DFT results

Compound  Symmetry  Theory  Width of hyperbolic range [eV]  Mean interband ε2 from 800 to 2500 nm
TiZn<sub>16</sub>  Cmcm  r2SCAN meta-GGA  0.00  64
TaNb<sub>2</sub>V  P4/mmm  r2SCAN meta-GGA  0.00  58
Y<sub>4</sub>Mg<sub>3</sub>Au  P4/mmm  r2SCAN meta-GGA  0.00  26
ScPd4Ga3  R-3m  r2SCAN meta-GGA  0.00  29